Crystal & Symmetry & Theory & Result \\
\hline
AsP & R3m, #160 & PBEsol & volume of the unit cell (hexagonal axes) 109.7 Å³; number of atoms in the cell 6 \\
As3Al2N3P2 & Cm & PBEsol & volume of the unit cell 332.5 Å³; number of formula units Z 2 \\
BaCaAg2S2F2 & P4mm, #99 & SevenNet-l3i5 (machine-learned potential) & volume of the unit cell 157.9 Å³; number of formula units Z 1 \\
C12H12I4CuN2 & P-1, #2 & BEEF-vdW & volume of the unit cell 481.8 Å³; number of formula units Z 1 \\
zirconium monosulfide (ZrS) & P63/mmc, #194 & r2SCAN & volume of the unit cell 70.85 Å³; number of formula units Z 2 \\
Pt2Ag & P-3m1 & r2SCAN+D4 & volume of the unit cell (3 atoms) 46.83 Å³ \\
Sn3GeSi2N8 & Pm, #6 & MACE-MPA-0 (machine-learned potential) & volume of the unit cell 195.6 Å³; number of atoms in the cell 14; volume per atom 13.97 Å³ \\
YInTiO5 & C2/m, #12 & r2SCAN & volume of the unit cell 393.3 Å³; number of atoms in the cell 32; volume per atom 12.29 Å³ \\
BaMo6Se6 & P-6, #174 & r2SCAN & volume of the unit cell (Z = 1) 315.4 Å³ \\
NiFe2ZnN & P4/mmm, #123 & MACE-MPA-0 (machine-learned potential) & volume of the unit cell (Z = 1) 54.36 Å³; volume per atom 10.87 Å³ \\
Y2AgSn & P4/mmm, #123 & HSE06 & volume of the unit cell 101.8 Å³; number of formula units Z 1 \\
Sr2LaIrO6 & P21/c, #14 & r2SCAN & volume of the unit cell (20 atoms) 294.6 Å³ \\
CsAlC2O6 & R-3 & r2SCAN-L & volume of the unit cell (hexagonal axes, Z = 3) 392.5 Å³ \\
Cs2CaSe2 & Ibam, #72 & PBEsol & volume of the unit cell (20 atoms) 808.7 Å³ \\
NaBrF2 & R-3m, #166 & HSE06 & volume of the unit cell (hexagonal axes) 222.0 Å³; number of formula units Z 3; volume per atom 18.50 Å³ \\
orthorhombic Ag3Sn & - & PBE & volume of the unit cell 155.4 Å³; number of formula units Z 2 \\
Pb2MgSnTe4 & R-3m, #166 & PBE0 & volume of the unit cell (hexagonal axes, 24 atoms) 765.2 Å³; volume per atom 31.88 Å³ \\
Ba2CdPuS5 & Cmc21, #36 & r2SCAN+rVV10 & volume of the unit cell 955.1 Å³; number of atoms in the cell 36 \\
NiO2F & C2221, #20 & HSE03+SOC & volume of the unit cell (16 atoms) 156.8 Å³ \\
La4Cd2As5 & P-3m1, #164 & r2SCAN & volume of the unit cell 303.8 Å³; number of atoms in the cell 11 \\
Rb2TiP2 & Ibam & optB86b-vdW & volume of the unit cell (20 atoms) 620.8 Å³; volume per atom 31.04 Å³ \\
Ta2NbIr & Fm-3m, #225 & PBEsol & volume of the unit cell 262.2 Å³; number of atoms in the cell 16 \\
LaPbAlTiO6 & F-43m, #216 & MACE-MPA-0 (machine-learned potential) & volume of the unit cell (Z = 4) 471.9 Å³ \\
GeWO5 & Amm2, #38 & PBEsol & volume of the unit cell 173.4 Å³; number of formula units Z 2 \\
tetragonal germanium oxide & - & PW91 & volume of the unit cell (6 atoms) 58.45 Å³ \\
ZnGaAlS4 & I-4, #82 & r2SCAN+rVV10 & volume of the unit cell (Z = 2) 287.8 Å³; volume per atom 20.56 Å³ \\
Mn2FePd9 & P-3m1, #164 & r2SCAN & volume of the unit cell 176.0 Å³; number of atoms in the cell 12 \\
AgAuCu3Al5 & Cm, #8 & PBE & volume of the unit cell 312.4 Å³; number of atoms in the cell 20; volume per atom 15.62 Å³ \\
LiAg2Ga3O6 & C2/m, #12 & PBEsol & volume of the unit cell (24 atoms) 279.2 Å³; volume per atom 11.63 Å³ \\
NbMo6 & R-3, #148 & PBEsol & volume of the unit cell (hexagonal axes, Z = 3) 327.5 Å³ \\
UFeB4 & Cmmm, #65 & r2SCAN & volume of the unit cell 230.6 Å³; number of formula units Z 4 \\
Zr2GeSiO8 & P-4m2, #115 & PET-OMat-S (machine-learned potential) & volume of the unit cell 298.8 Å³; number of atoms in the cell 12; volume per atom 24.90 Å³ \\